Simulation summary

Calculations on Hf2RhIrBi2 in P-4m2 with r2SCAN+rVV10 yield a unit-cell volume (6 atoms) of 129.6 Å³.